Computed values

NaAs4O6Br in P6/mmm
functional: optB86b-vdW
ρ: 3.95 g/cm^3
energy relative to the most stable decomposition products: 35 meV/atom

W2CoNiSi2 in Ama2
functional: r2SCAN
ρ: 12.45 g/cm^3
cohesive energy of the solid: 6.16 eV atom⁻¹
total density of states (TDOS) at E_F: 0.46 per eV per atom

potassium pyrosulphate in C2
functional: PBE
ρ: 1.96 g/cm^3
energy relative to the most stable decomposition products: 24 meV/atom
cohesive energy of the solid: 4.34 eV atom⁻¹
lab value: K2S2O7 (C2/c): density 2.512 g/cm³ (298 K)

LaFeH3 in Pm-3m
functional: r2SCAN
ρ: 6.39 g/cm^3
cohesive energy of the solid: 3.49 eV atom⁻¹
total density of states (TDOS) at E_F: 0.048 per eV per atom

PtSiS in Pbca
functional: r2SCAN
ρ: 8.50 g/cm^3
cohesive energy of the solid: 5.26 eV atom⁻¹

CaScGa in I4/mmm
functional: PBE
ρ: 3.25 g/cm^3
energy relative to the most stable decomposition products: 70 meV/atom
cohesive energy of the solid: 3.26 eV atom⁻¹
total density of states (TDOS) at E_F: 0.28 per eV per atom

MnSc2CrO7 in C2/m
functional: r2SCAN+U
ρ: 4.62 g/cm^3
energy relative to the most stable decomposition products: 39 meV/atom

KAlSiO4 in I-4
functional: r2SCAN
ρ: 2.47 g/cm^3
energy relative to the most stable decomposition products: 29 meV/atom
cohesive energy of the solid: 5.92 eV atom⁻¹
lab value: KAlSiO4 (kalsilite, P63): density 2.59 g/cm³

BaLaTi2S6 in P-6m2
functional: r2SCAN+rVV10
ρ: 4.42 g/cm^3
energy relative to the most stable decomposition products: 76 meV/atom
cohesive energy of the solid: 5.44 eV atom⁻¹
total density of states (TDOS) at E_F: 0.12 per eV per atom

CsCl-type LaTl in Pm-3m
functional: r2SCAN
ρ: 9.06 g/cm^3
energy relative to the most stable decomposition products: -24 meV/atom
cohesive energy of the solid: 3.54 eV atom⁻¹
total density of states (TDOS) at E_F: 0.72 per eV per atom

NbVO4 in Cmmm
functional: r2SCAN+U
ρ: 5.18 g/cm^3
energy relative to the most stable decomposition products: 35 meV/atom

Sr3CoON2 in P4/mmm
functional: r2SCAN
ρ: 4.78 g/cm^3
energy relative to the most stable decomposition products: 7 meV/atom
cohesive energy of the solid: 4.55 eV atom⁻¹